Computed values

We ran rev-vdW-DF2 on Cs2RbI2 [Cmcm] and found that its cell volume V (Z = 4) is 1088 Å³. When KNaCdSiS2Se2 [P1] is calculated with PBEsol, the cell volume is 193.8 Å³, the number of atoms in the cell is 8 and the volume per atom is 24.22 Å³. We ran PBEsol on SrZn2GaGe [I4mm] and found that its volume of the conventional unit cell (10 atoms) is 195.4 Å³ and its volume per atom is 19.54 Å³. When LaFCl2 [P63/mmc] is calculated with PBEsol+D3(BJ) (remark: doubtful: it relaxed to a cell whose proportions differ from the given one's by over 8%), the unit-cell volume (8 atoms) is 174.4 Å³. When YIn3O6 [R3] is calculated with MACE-MPA-0 (machine-learned potential), the unit cell volume (hexagonal axes) is 410.8 Å³ and the number of formula units Z is 3. When KLi2Sb [Fm-3m] is calculated with HSE12, the cell volume is 369.1 Å³ and the number of formula units Z is 4. We ran r²SCAN on VCrSi4 [Cmmm] and found that its cell volume (12 atoms) is 145.2 Å³ and its volume per atom is 12.10 Å³. When LaCu2GaSn [P4/nmm] is calculated with r²SCAN+SOC, the volume of the unit cell is 198.3 Å³ and the number of formula units Z is 2. We ran r²SCAN on La2ZrRh4Ge3 [P-4m2] and found that its cell volume (10 atoms) is 192.8 Å³. When VMo2 [I4/mmm] is calculated with r²SCAN, the volume of the unit cell (6 atoms) is 88.59 Å³. When NaLaIn2I6 [R3] is calculated with r²SCAN, the unit cell volume (hexagonal axes, 30 atoms) is 1363 Å³. We ran PBE on rhombohedral germanium monoselenide [R3m] and found that its unit cell volume (hexagonal axes) is 142.0 Å³ and its number of atoms in the cell is 6. We ran r²SCAN+D3(BJ) on AgNCO [Cm] and found that its cell volume V is 441.4 Å³ and its number of formula units Z is 8. We ran PET-OMAD-S (machine-learned potential) on Zn3HgGe2Te8 [C2] and found that its cell volume V is 831.5 Å³, its number of formula units Z is 2 and its volume per atom is 29.70 Å³. When Pd6GeSi2 [P-6] is calculated with PBE, the volume of the unit cell (Z = 1) is 133.0 Å³ and the volume per atom is 14.78 Å³. We ran SevenNet-l3i5 (machine-learned potential) on Ti6Co2NiPd3 [Cmmm] and found that its cell volume is 351.4 Å³, its number of atoms in the cell is 24 and its volume per atom is 14.64 Å³. When half-Heusler ScNiBi is calculated with r²SCAN+rVV10, the unit-cell volume (12 atoms) is 236.5 Å³. When scandium niobate [P21212] is calculated with PBEsol, the unit-cell volume (12 atoms) is 138.8 Å³. We ran r²SCAN on Al4PSbAs2 [Pm] and found that its unit-cell volume is 189.9 Å³ and its number of formula units Z is 1. We ran r²SCAN+rVV10 on ThGeI6 [P-31m] and found that its unit cell volume (Z = 1) is 346.3 Å³. We ran SevenNet-l3i5 (machine-learned potential) on CsK2AsO4 [I-42m] and found that its cell volume is 340.1 Å³ and its number of formula units Z is 2. We ran PET-OMat-S (machine-learned potential) on MgNi2O3 [C2/m] and found that its volume of the unit cell (12 atoms) is 113.8 Å³. When Ta5Si3B [P63/mcm] is calculated with r²SCAN, the volume of the unit cell is 261.5 Å³ and the number of formula units Z is 2. We ran PET-OMAD-S (machine-learned potential) on TiWCu6 [Pmm2] and found that its volume of the conventional unit cell (Z = 1) is 99.39 Å³ and its volume per atom is 12.42 Å³. We ran r²SCAN on Sc3Au4 [I4/mmm] and found that its cell volume (14 atoms) is 271.8 Å³ and its volume per atom is 19.42 Å³. We ran r²SCAN on CdZn4Se5 [I-4m2] and found that its unit cell volume is 477.2 Å³ and its number of formula units Z is 2. We ran r²SCAN on Ba6Zn2Al [Immm] and found that its unit-cell volume is 1588 Å³ and its number of formula units Z is 4. When LuTa2B6 [P6/mmm] is calculated with r²SCAN, the unit-cell volume is 85.95 Å³ and the number of atoms in the cell is 9. When KLiTe [P4/nmm] is calculated with WC, the conventional cell volume (Z = 2) is 176.7 Å³. When CaMgSi2N4 [I-4] is calculated with r²SCAN, the unit cell volume is 180.5 Å³, the number of formula units Z is 2 and the volume per atom is 11.28 Å³. We ran PBEsol on Pt4GeSi [P-6m2] and found that its cell volume (6 atoms) is 89.65 Å³. When ScHf3N5 [P-1] is calculated with r²SCAN, the unit cell volume is 229.5 Å³, the number of formula units Z is 2 and the volume per atom is 12.75 Å³.